Simulation summary

[r2SCAN] O6 Si2 Sn1 (space group C222): cell volume = 291.0 Å³, number of formula units Z = 2
[optB86b-vdW] strontianite (SrCO3) (space group Pnma): cell volume V = 257.0 Å³, number of formula units Z = 4, volume per atom = 12.85 Å³
[PET-OMAD-S (machine-learned potential)] CaAu2In (space group Fm-3m): cell volume V (Z = 4) = 327.8 Å³
[r2SCAN] MoAl4 intermetallic (space group I4/m): cell volume = 150.5 Å³, number of formula units Z = 2, volume per atom = 15.05 Å³
[r2SCAN+rVV10] As2 Te2 W1 (space group R3m): cell volume (hexagonal axes) = 389.5 Å³, number of formula units Z = 3
[PET-OMAD-S (machine-learned potential)] Ta2RuCu (space group I4/mmm): cell volume (8 atoms) = 120.0 Å³, volume per atom = 15.00 Å³
[LDA] Ta3Mo2 intermetallic (space group R-3m): unit cell volume (hexagonal axes) = 244.7 Å³, number of formula units Z = 3, volume per atom = 16.31 Å³
[r2SCAN] delafossite CuTaN2 (space group R-3m): unit-cell volume (hexagonal axes, 12 atoms) = 149.1 Å³, volume per atom = 12.43 Å³
[SevenNet-0 (machine-learned potential)] GaB3P4 (space group P-43m): unit-cell volume (8 atoms) = 108.3 Å³
[PET-OMat-S (machine-learned potential)] Fe4CoGa5 intermetallic (space group P4/mmm): unit cell volume (10 atoms) = 120.8 Å³
[r2SCAN] Y12Cu5In intermetallic (space group Immm): volume of the conventional unit cell (36 atoms) = 936.4 Å³
[r2SCAN] magnesium rhodium silicide MgRh2Si (space group P4/mmm): volume of the conventional unit cell = 54.56 Å³, number of atoms in the cell = 4
[r2SCAN] chromium nitride Cr3N (space group P6322): volume of the unit cell = 80.03 Å³, number of atoms in the cell = 8
[PBE] Zr2Mn3Sb4 (space group P2/m): cell volume = 385.6 Å³, number of atoms in the cell = 18
[r2SCAN] Sc2IrPt (space group Fm-3m): unit-cell volume = 274.4 Å³, number of atoms in the cell = 16
[r2SCAN+D3(BJ)] molybdenum tin sulfide Mo3SnS8 (space group P-6m2): volume of the conventional unit cell = 227.3 Å³, number of atoms in the cell = 12
[r2SCAN] C1 K3 O7 P1 Sr1 (space group P21/m): cell volume = 417.6 Å³, number of formula units Z = 2
[OFR2] TaNbAl4 (space group F-43m): volume of the conventional unit cell (24 atoms) = 371.5 Å³
[PET-OMat-S (machine-learned potential)] WCo2 intermetallic (space group P-3m1): unit cell volume (Z = 1) = 38.71 Å³, volume per atom = 12.90 Å³
[HSE06] MnAl2 (space group P6/mmm) (remark: not the ground state): unit cell volume (Z = 1) = 49.83 Å³
[PBEsol] Bi3 K4 S4 Sb1 Se4 (space group Cm): cell volume V = 894.0 Å³, number of formula units Z = 2
[PBEsol] Ir3PtGa4 (space group P4/mmm): volume of the unit cell = 112.2 Å³, number of formula units Z = 1, volume per atom = 14.02 Å³
[PBEsol] copper calcium gallium telluride CuCa2GaTe4 (space group I-42m): unit cell volume = 544.5 Å³, number of formula units Z = 2, volume per atom = 34.03 Å³
[PBE] La5Fe4AuAl15 intermetallic (space group I4mm): cell volume V (Z = 2) = 1004 Å³
[r2SCAN] ScAlAs2 (space group P4/mmm): unit cell volume (4 atoms) = 78.83 Å³, volume per atom = 19.71 Å³
[r2SCAN] LaFeNi4 intermetallic (space group Cmmm): unit-cell volume (12 atoms) = 173.0 Å³
[rVV10] C10H6Ga2F4N4 (space group C2/m): unit cell volume (52 atoms) = 614.2 Å³, volume per atom = 11.81 Å³
[r2SCAN] MgVNi14 intermetallic (space group P4/mmm): unit cell volume (Z = 1) = 174.2 Å³
[r2SCAN] AuNi4 (space group Immm): volume of the conventional unit cell (Z = 2) = 120.4 Å³, volume per atom = 12.04 Å³
[PBE+D3(BJ)] Sb1 Sc1 Se2 Te1 (space group R3m): unit cell volume (hexagonal axes) = 398.6 Å³, number of atoms in the cell = 15
[optB88-vdW] CH3Cl (space group Cmc21): cell volume = 227.1 Å³, number of formula units Z = 4, volume per atom = 11.36 Å³
[r2SCAN+rVV10] calcium magnesium bismuth iodide CaMgBiI (space group P-3m1): volume of the conventional unit cell = 272.7 Å³, number of formula units Z = 2, volume per atom = 34.09 Å³